MACE-MPA-0 (machine-learned potential) predicts that HgZnSSe (space group R3m) has a cell volume (hexagonal axes) of 304.1 Å³ and a number of formula units Z of 3.